Calculated properties

## hexagonal HoInO₃ (P6₃cm)
r²SCAN results
average volume per atom: 13.8 Å^3/atom

## trigonal Cs₃Ag₂CdF₉ (P3̄m1)
r2SCAN shifted to the HSE06 gap results
refractive index in the long-wavelength limit: 3.74
ε∞: 14.0
refractive index n (λ = 589 nm): 0.22
birefringence in the long-wavelength limit: 0.958
589 nm birefringence: 0.304
absorption threshold for vertical transitions at α = 1 μm⁻¹: 0.41 eV

## ZnAl₂O₄(100) on ZnCr₂O₄(100)
r2SCAN+rVV10 results
separation work: 6.19 J/m²
shortest interfacial contact distance: 1.89 angstrom
interface dipole Δ: 0.806 eV

## trigonal MnAlReO₇ (P3̄), (0001) facet
r2SCAN+U+rVV10 results
surface ionization potential (semilocal DFT): 7.96 eV
depth of the conduction band minimum below the vacuum level in semilocal DFT: 5.46 eV

## Ba2GeSe2S2 (P21/m), at 600 K
r2SCAN+rVV10 results
lattice component of thermal conductivity (κl): 0.67 W/(m K)
lattice thermal conductivity κ_pure of isotopically pure material: 0.67 W/(m K)
κph with boundary scattering for 100 nm grains: 0.59 W/(m K)
phonon thermal diffusivity: 0.48 mm²/s
heat capacity at constant volume (Cv): 1.41 MJ/(m³ K)
Cv-weighted anharmonic phonon linewidth as % of frequency: 6.3

## monoclinic BaSrCdSb₂ (Cm)
HSE results
calculated electronic band gap: 1.14 eV

## orthorhombic La₃AuO (Pnma)
r2SCAN+rVV10 results
intraband plasma frequency: 2.05 eV
Fermi velocity vF (rms): 2.64 ×10⁵ m/s
product of electrical resistivity ρ and carrier mean free path λ: 32.8 ×10⁻¹⁶ Ω m²
smallest principal plasma frequency: 1.86 eV
ωp,max: 2.17 eV
resistivity–mean free path product along the best axis: 29.8 ×10⁻¹⁶ Ω m²

## tetragonal YCu₂Ge₂ (I4/mmm), (Cu_Ge + Ge_Cu) defect complex, charge: 0
r²SCAN results
formation energy of a pair of neighbouring anti-site defects: 1.56 eV

## tetragonal Sr₅OSe₄ (I4)
r2SCAN+rVV10 results
mean atoms-in-molecules (AIM) basin volume for Sr: 19.4 Å³
mean atoms-in-molecules (AIM) basin volume for O: 23.0 Å³
mean atoms-in-molecules (AIM) basin volume for Se: 39.8 Å³

## Ba2MnS3 (Pnma), (001) surface, ending in Ba over S, from the bulk band edges
HSE results
surface electron affinity (EA): 1.60 eV

## rhombohedral BaLa₂Ir (R3̄m)
r²SCAN results
minimum lanthanum–iridium bond distance d_min: 2.88 angstrom
minimum Ba–Ba interatomic distance: 4.29 angstrom

## GaAl3N3P (Amm2), neutral P vacancy, 64-atom cell, from the pure elements
DFT-LDA results
remark: doubtful: it includes the strain energy of another functional's geometry
defect formation energy: 0.32 eV